Simulation summary

We ran r2SCAN+rVV10 on Pd(001) on TiO2(110) (brookite structure) and found that its spacing is 1.86 Å.

We ran r2SCAN+rVV10 on Ni(001) on MgO(001) (rock salt structure) and found that its spacing is 2.35 Å.

We ran r2SCAN+rVV10 on Co(0001) on HfC(110) (rock salt structure) and found that its spacing is 1.46 Å.

We ran r2SCAN+rVV10 on the Cu (111)/CaO (001) interface and found that its spacing is 2.58 Å.